Simulation summary

C14 Mn2Nb was studied in PET-OMat (a learned potential that was trained on PBE), at its own relaxed structure and not DFT's, where its unit-cell volume (12 atoms) equals 158.3 Å³.
Ag3Cu2 (space group P4/nmm) was studied in DFT-r2SCAN, where its volume of the unit cell (10 atoms) equals 149.6 Å³.